Crystal & Space group & Method & Result \\
\hline
Al2 Au3 Cu1 Ga2 Te8 & P-4 & hybrid DFT (HSE06) & cell volume V (Z = 1) 470.7 Å³ \\
Hg5 Se4 Te2 Zn1 & P3m1 & PET-OMAD-S (machine-learned potential) & cell volume V 355.4 Å³; number of atoms in the cell 12 \\
Hf1 N4 Si2 & Cc & DFT-PBE & cell volume V (28 atoms) 304.1 Å³; volume per atom 10.86 Å³ \\
InGaPSb & R3m & DFT-PBEsol & cell volume V (hexagonal axes, 12 atoms) 324.7 Å³ \\
As1 Ni9 Ru2 & P4/mmm & PET-OMat-S (machine-learned potential) & cell volume V (12 atoms) 139.3 Å³ \\
Ag1 Se4 Te1 & P2/c & PET-OMat-S (machine-learned potential) & cell volume V 341.4 Å³; number of formula units Z 2 \\
ordered Hg0.25Zn0.75S & P-43m & DFT-PBEsol & cell volume V (8 atoms) 164.7 Å³; volume per atom 20.59 Å³ \\
Al2 Pd9 Sb1 & P4/mmm & DFT (r2SCAN) & cell volume V (12 atoms) 180.8 Å³; volume per atom 15.07 Å³ \\
As1 I1 Mo1 & R3m & PBE+D3(BJ) & cell volume V (hexagonal axes) 191.2 Å³; number of atoms in the cell 9 \\
C4 Zr5 & R-3m & DFT (r2SCAN) & cell volume V (hexagonal axes, Z = 3) 393.4 Å³ \\
O1 Sc2 & I41/amd & DFT (r2SCAN) & cell volume V (12 atoms) 186.6 Å³; volume per atom 15.55 Å³ \\
O2 Pb1 S2 Sr1 Zn2 & P3m1 & r²SCAN+rVV10 & cell volume V (8 atoms) 152.0 Å³; volume per atom 19.00 Å³ \\
rubidium tetracyanoborate & I41/a & DFT (r2SCAN) & cell volume V 742.0 Å³; number of formula units Z 4 \\
rhombohedral tungsten disulphide & - & DFT (LDA) & cell volume V (hexagonal axes, 9 atoms) 154.7 Å³ \\
Hf4N & Cmmm & TPSS & cell volume V 183.9 Å³; number of atoms in the cell 10 \\
Bi1 Ca1 Cr1 O5 & Pbca & r²SCAN+U & cell volume V 933.8 Å³; number of formula units Z 8; volume per atom 14.59 Å³ \\